Simulation summary

Cs2W3O9(TeO3) (P63) by LDA -> B_0 69 GPa